Simulation summary

compound & space group & functional & result \\
\hline
Ni3Cu2Ge & Cmmm & DFT (PBEsol) & unit-cell volume (12 atoms) 133.3 Å³ \\
orthorhombic calcium scandium zirconium silicide (CaSc3ZrSi5) & Ama2 & DFT (PBE) & unit-cell volume (Z = 4) 760.0 Å³ \\
tetragonal tantalum arsenide (Ta5As4) & I4/m & DFT (PBEsol) & unit-cell volume 324.7 Å³; number of atoms in the cell 18 \\
trigonal Ni4TiGeRe4Te2O28 & P312 & DFT (r2SCAN) & unit-cell volume (Z = 1) 518.4 Å³ \\